We ran PET-OMat-S (machine-learned potential) on La₂C (P3̄m1) and found that its cell volume is 82.54 Å³ and its number of atoms in the cell is 3.

We ran r²SCAN+rVV10 on NaLiGa₂Si₄O₁₂ (C2) and found that its unit-cell volume is 408.4 Å³, its number of formula units Z is 2 and its volume per atom is 10.21 Å³.

We ran PET-OMAD-S (machine-learned potential) on Cs₄GaNbBr₁₂ (R3̄m) and found that its cell volume (hexagonal axes, 54 atoms) is 1833 Å³.

When ordered BaPd₂PSb₀.₅As₀.₅ (I4mm) is calculated with PBE, the unit-cell volume is 457.9 Å³ and the number of atoms in the cell is 20.